First-principles data

Formula, Space group, Theory, Remark, Result
ordered Mg₀.₈Cd₀.₂Te, "I4̄m2, no. 119", r2SCAN, doubtful: two programs disagree under PBEsol, mean linear thermal expansion coefficient at 300 K 4.782 10⁻⁶/K
ScAuO2, R-3m, r2SCAN, doubtful: two programs disagree under PBEsol, mean linear thermal expansion coefficient at 300 K 5.523 10⁻⁶/K; mean Grüneisen parameter at 300 K 0.983